* Al1 Gd1 Ni1 [P-62m]: r2SCAN meta-GGA volume of the unit cell 164.6 Å³, number of atoms in the cell 9, volume per atom 18.29 Å³
* O1 Sc1 Ti1 [P4/nmm]: r2SCAN meta-GGA volume of the unit cell (6 atoms) 79.51 Å³, volume per atom 13.25 Å³
* Ag1 C1 Ru1 Sc2 [P4/mmm]: GGA-PBEsol volume of the unit cell 79.03 Å³, number of formula units Z 1
* tantalum phosphide (TaP) [P-62m]: r2SCAN+D3(BJ) volume of the unit cell (6 atoms) 105.7 Å³, volume per atom 17.62 Å³
* C5 Hf2 Si3 [I-4m2]: MACE-MPA-0 (machine-learned potential) volume of the unit cell 250.1 Å³, number of atoms in the cell 20, volume per atom 12.50 Å³
* Ag2 Cu1 In1 [I4/mmm]: GGA-PBEsol volume of the unit cell (8 atoms) 131.3 Å³
* C1 Cu1 Nb2 S2 [P3m1]: HSE06 hybrid DFT volume of the unit cell 87.48 Å³, number of formula units Z 1
* Ba1 O6 Rh1 Sc1 [P312]: r2SCAN meta-GGA volume of the unit cell (9 atoms) 139.5 Å³
* Bi2 S11 [Pmn21]: r2SCAN meta-GGA volume of the unit cell 818.0 Å³, number of formula units Z 2, volume per atom 31.46 Å³
* Hg2 Mg1 Te8 Zn5 [P3m1]: PET-MAD-S 1.6 (machine-learned potential) volume of the unit cell 493.3 Å³, number of formula units Z 1
* ThGeTe [I4/mmm]: GGA-PBEsol volume of the unit cell 315.0 Å³, number of atoms in the cell 12
* Al2 Ca1 Se4 [I422]: PET-OMat-S+D3(BJ) (machine-learned potential) volume of the unit cell (Z = 2) 339.6 Å³